Task: estimate the LDA result for Zr2TaC3 (Immm, No. 71) (remark: doubtful: it includes the strain energy of another functional's geometry).
Answer: formation enthalpy -0.89 eV per atom

Task: estimate the r2SCAN result for Ag2RhF5 (Cmcm, No. 63).
Answer: formation enthalpy -1.46 eV per atom